Simulation summary

SrCoOSe (space group P63mc) | r2SCAN+rVV10 | magnetic moment: 0.00 μB per formula unit
Co8GeSi2 (space group Immm) | DFT-r2SCAN | total magnetic moment: 10.77 μB per formula unit
AuSnF8 (space group C2/m) | DFT-r2SCAN | magnetic moment: 0.00 μB per formula unit
Ni4Pt2Co3 (space group C2/m, monoclinic) | DFT-r2SCAN | net magnetic moment: 9.41 μB per formula unit
Sr2GaPb (space group Amm2) | DFT-r2SCAN | net magnetic moment: 0.00 μB per formula unit
HgRbCsCl4 (space group Ama2, orthorhombic) | DFT-r2SCAN | magnetic moment: 0.00 μB/formula unit
Mn2Ca2SbAs3 (space group Imm2, orthorhombic) | r2SCAN+rVV10 | total spin moment: 0.00 μB/formula unit
Hg3O6S (space group Cm, monoclinic) | r2SCAN+rVV10 | total spin moment per formula unit: 0.00 μB
CoFe5Mn (space group Cm, monoclinic) | DFT-PBE (remark: another spin order may be lower) | net moment: 14.94 μB/formula unit
AlAuZr (space group Pnma, orthorhombic) | DFT-r2SCAN | net magnetic moment: 0.53 μB/formula unit
HfMnF6 (space group Fm-3m, cubic) | AM05 (remark: other calculations of this phase find no net moment) | magnetic moment: 5.00 μB per formula unit
PtPoO4 (space group P21212, orthorhombic) | r2SCAN+rVV10 | net moment per formula unit: 0.00 μB
Ga4Co3Fe (space group P4/mmm, tetragonal) | PBEsol+SOC (remark: doubtful; other calculations of this phase find no net moment) | net moment per formula unit: 1.82 μB
Cs2CrSnBr6 (space group P4/mmm) | r2SCAN+rVV10 | net moment: 4.0 μB/formula unit
Hf2Se3 (space group C2/m, monoclinic) | DFT-r2SCAN | net magnetic moment: 0.00 μB/formula unit
Sn2MgBaSe6 (space group P21/c, monoclinic) | DFT-r2SCAN | M_tot per f.u.: 0.00 Bohr magnetons